Computed values

## NbHf3C4 (Pmmm)
GGA-PBEsol results
lowest zone-center optical phonon frequency (negative if imaginary): 136.1 cm^-1
average linear CTE at room temperature: 5.413 ppm/°C
Grüneisen constant γ at room temperature: 1.688
CP(T = 300 K): 151.36 J/(mol K)
298.15 K entropy: 151.92 J/(mol K)